Simulation summary

ditungsten nitride (W2N) (P42/mnm, tetragonal); AM05; conventional cell volume (6 atoms) 74.11 Å³; volume per atom 12.35 Å³
Ga3Al2N4P (R3m, rhombohedral); PET-OMAD-S (machine-learned potential); cell volume V (hexagonal axes) 372.6 Å³; number of formula units Z 3